{"compound": "cubic Sc2CuAg", "space_group": "Fm-3m, #225", "method": "r²SCAN", "plasma frequency [eV]": 5.25, "rms Fermi velocity [×10⁵ m/s]": 5.49, "resistivity times mean free path [×10⁻¹⁶ Ω m²]": 10.1}
{"compound": "tetragonal La5Y4Mg", "space_group": "P4/mmm, #123", "method": "r²SCAN", "resistivity times mean free path along worst axis [×10⁻¹⁶ Ω m²]": 196}
{"compound": "trigonal KBiHgBr6", "space_group": "P312, #149", "method": "r2SCAN+rVV10", "hole mass (in the ab plane) [m_e]": 7.6, "hole mass (along c) [m_e]": 2.8}
{"compound": "BiSn4Te5", "space_group": "I4/m", "method": "r2SCAN+rVV10", "states at Fermi level with spin-orbit coupling [per eV per atom]": 0.27}
{"compound": "FeNi3(110) on a HfTe2(0001) substrate", "method": "r2SCAN+rVV10", "work of separation [J/m²]": 1.50, "shortest distance across [Å]": 2.52, "contact potential [eV]": -0.404}
{"compound": "tetragonal Ag4SbSe", "space_group": "P4/mmm, #123", "method": "r²SCAN", "absorption of a small sphere in water (400 to 700 nm) [μm²/μm³]": 17, "absorption of a small sphere in water (700 to 1350 nm) [μm²/μm³]": 10}
{"compound": "orthorhombic Sc3Pd4Si4", "space_group": "Immm, #71", "method": "r²SCAN", "states at the Fermi level [per eV per atom]": 0.49}
{"compound": "BiNbO4(010) on a GaP(110) substrate", "method": "r2SCAN+rVV10", "work of separation [J/m²]": 0.485, "shortest distance across [Å]": 1.83, "interface dipole [eV]": -1.45}
{"compound": "triclinic K7Pt4(CN)16·6H2O", "space_group": "P-1, #2", "method": "r2SCAN+rVV10", "elastic constant (C24) [GPa]": -0.4, "elastic constant (C25) [GPa]": -0.9, "elastic constant (C26) [GPa]": 1.9, "elastic constant (C34) [GPa]": 0.4, "elastic constant (C35) [GPa]": -0.7, "elastic constant (C36) [GPa]": 0.7}
{"compound": "rhombohedral SnAsTe3", "space_group": "R3m, #160", "method": "r2SCAN+rVV10", "reflectance (450 nm) [%]": 70, "reflectance (550 nm) [%]": 62, "reflectance (633 nm) [%]": 63, "reflectance (650 nm) [%]": 63}
{"compound": "orthorhombic Lu2ZrO5", "space_group": "Cmcm, #63", "method": "r²SCAN", "calculated least direct gap [eV]": 4.72}
{"compound": "orthorhombic La3GaOS5", "space_group": "Pnma, #62", "method": "r²SCAN", "energy of formation [eV per atom]": -2.36}
{"compound": "GeSbS", "space_group": "Pnna", "system": "at 600 K", "method": "r2SCAN+rVV10", "lattice thermal conductivity [W/(m K)]": 1.1, "isotopically pure lattice thermal conductivity [W/(m K)]": 1.2, "lattice thermal conductivity in 100 nm grains [W/(m K)]": 0.81, "lattice thermal diffusivity [mm²/s]": 0.81, "isochoric heat capacity [MJ/(m³ K)]": 1.41, "heat capacity weighted anharmonic linewidth percent of frequency": 3.1}
{"compound": "orthorhombic strontium arsenide (Sr3As2)", "space_group": "Pnma, #62", "method": "HSE06", "calculated band gap [eV]": 1.42}
{"compound": "TaW5", "space_group": "Cmmm", "method": "r²SCAN", "resistivity times mean free path along worst axis [×10⁻¹⁶ Ω m²]": 12.5}
{"compound": "triclinic Cu8InGa7O16", "space_group": "P1, #1", "method": "HSE06", "calculated band gap [eV]": 1.06}
{"compound": "rhombohedral BiSiTe3", "space_group": "R-3, #148", "method": "r2SCAN+rVV10", "electrons per atom (filled shells, Te 5p)": 4.3, "band centre from the valence band top (filled shells, Te 5p) [eV]": -2.53}
{"compound": "rhombohedral CaPb(BO3)2", "space_group": "R-3, #148", "method": "r²SCAN", "electrons per atom (filled shells, Pb 6s)": 0.9, "band centre from the valence band top (filled shells, Pb 6s) [eV]": -7.45, "electrons per atom (filled shells, Pb 6p)": 0.9, "band centre from the valence band top (filled shells, Pb 6p) [eV]": -4.26, "electrons per atom (filled shells, B 2p)": 1.0, "band centre from the valence band top (filled shells, B 2p) [eV]": -4.11}
{"compound": "orthorhombic Cs2SiP2", "space_group": "Ibam, #72", "method": "r2SCAN and r2SCAN+rVV10", "static permittivity": 9.1}
{"compound": "cubic Zr3Hg", "space_group": "Pm-3n, #223", "method": "PBEsol with spin–orbit coupling", "plasma energy [eV]": 3.6, "root mean square Fermi speed [×10⁶ m/s]": 0.39, "coupling weighted logarithmic mean phonon energy [meV]": 15, "coupling weighted root mean square phonon energy [meV]": 17, "lambda times mean square phonon energy [meV²]": 85, "phonon energy below which half of lambda lies [meV]": 16}
{"compound": "tetragonal zinc silicate (Zn2SiO4)", "space_group": "I-42d, #122", "experimental value": "Zn2SiO4 (R-3): formation enthalpy = -1636.7 kJ/mol (298 K)", "method": "PBEsol", "energy of formation [eV per atom]": -2.07}
{"compound": "tetragonal Hf2ZrBi", "space_group": "P4/mmm, #123", "method": "r²SCAN", "mean interband ε2 from 800 to 2500 nm": 22}
{"compound": "BaCaCu2P2", "space_group": "P-3m1", "method": "r²SCAN", "permittivity at 633 nm (ε1)": 13, "permittivity at 633 nm (ε2)": 8.9}
{"compound": "orthorhombic NbIrS4", "space_group": "Pmn21, #31", "method": "HSE06 with spin–orbit coupling", "undoped Seebeck coefficient (a, 600 K) [μV/K]": -524, "undoped Seebeck coefficient (a, 900 K) [μV/K]": -384, "undoped Seebeck coefficient (b, 600 K) [μV/K]": 578, "undoped Seebeck coefficient (b, 900 K) [μV/K]": 403, "undoped Seebeck coefficient (c, 600 K) [μV/K]": 606, "undoped Seebeck coefficient (c, 900 K) [μV/K]": 423}